DFT results

Formula, Space group, System, Method, Surface energy γ [J/m2]
(100)-oriented C11H10Cl2CuIN2S2 surface, "P-1, #2", terminated by Cl over H, r²SCAN+rVV10, 0.18